DFT results

crystal; symmetry; case; experimental value; functional; remark; theoretical band-gap energy [eV]
CuTlKCl3; Cmcm, #63; -; -; HSE; -; 3.1
In2Po3; Imm2, #44; -; -; HSE; -; 0.0
TmCaKBr6; P-31c, #163; -; -; r2SCAN+rVV10; 4f levels left out; 5.2
InLiSe2; I-42d, #122; at the lattice parameters of LiGaSe2; unstrained InLiSe2 (Pna21): band gap = 2.83 eV (298 K); CAM-B3LYP+SOC; -; 5.2
SnAgYS3; Pnma, #62; -; -; HSE; -; 1.8
Ag2TlCsBr4; I222, #23; -; -; HSE; -; 3.1
AlF; P321, #150; -; -; r²SCAN; -; 0.0
Al2AgKS4; I-42m, #121; -; -; LAK; -; 2.5